| Crystal | Space group | Theory | Calculated offset of the absorption onset above the band gap [eV] | Direct absorption onset at α = 10 μm⁻¹ [eV] | α_direct at λ = 589 nm [per μm] | Theoretical maximum power conversion efficiency of a 0.5 μm thick solar cell from direct absorption [%] |
|---|---|---|---|---|---|---|
| trigonal ZnMnSe2 | P3m1 | r2SCAN shifted to the HSE06 gap | 0.12 | 3.43 | 0.00 | 8.7 |
| monoclinic Ba2PtAmO6 | C2/m | r2SCAN shifted to the HSE06 gap | 0.09 | 2.37 | 0.00 | 18.2 |